When Mg<sub>3</sub>Y<sub>6</sub>Al<sub>2</sub>In [Immm] is calculated with GGA-PBEsol, the conventional cell volume is 590.9 Å³, the number of atoms in the cell is 24 and the volume per atom is 24.62 Å³.
We ran GGA-PBE on Cs<sub>4</sub>ClBr<sub>3</sub> [Cmmm] and found that its conventional cell volume is 657.4 Å³ and its number of formula units Z is 2.
We ran GGA-PBEsol on La<sub>2</sub>RuPd [P4/mmm] and found that its conventional cell volume (4 atoms) is 90.09 Å³.
We ran r2SCAN meta-GGA on LiCu<sub>2</sub>VS<sub>4</sub> [P-42m] and found that its conventional cell volume is 170.7 Å³, its number of formula units Z is 1 and its volume per atom is 21.34 Å³.
We ran GGA-PBEsol on Mn<sub>3</sub>Ru<sub>3</sub>Pt<sub>2</sub>Ni<sub>2</sub> [P4mm] (remark: not the ground state) and found that its conventional cell volume is 128.4 Å³, its number of atoms in the cell is 10 and its volume per atom is 12.84 Å³.
We ran r2SCAN meta-GGA on Ba<sub>3</sub>Al<sub>2</sub>Ge<sub>3</sub> [Cmcm] and found that its conventional cell volume is 928.3 Å³ and its number of formula units Z is 4.
When Ag<sub>2</sub>NiF<sub>8</sub> [P-1] is calculated with r²SCAN+U, the conventional cell volume is 147.9 Å³, the number of formula units Z is 1 and the volume per atom is 13.45 Å³.
When K<sub>2</sub>NaLuF<sub>6</sub> [I4/m] is calculated with r2SCAN meta-GGA, the conventional cell volume is 318.2 Å³ and the number of formula units Z is 2.
When MgGa<sub>2</sub>SnAs<sub>4</sub> [I-42m] is calculated with GGA-PBEsol, the conventional cell volume is 402.8 Å³ and the number of atoms in the cell is 16.
We ran GGA-PBEsol on Ga<sub>6</sub>P<sub>4</sub>AsSb [P3m1] and found that its conventional cell volume (12 atoms) is 261.8 Å³.
We ran r²SCAN+U on hexagonal strontium nickelate and found that its conventional cell volume is 118.6 Å³, its number of formula units Z is 2 and its volume per atom is 11.86 Å³.
When ReAl<sub>5</sub> [Amm2] is calculated with PET-OMat-S (machine-learned potential), the conventional cell volume is 181.5 Å³, the number of formula units Z is 2 and the volume per atom is 15.13 Å³.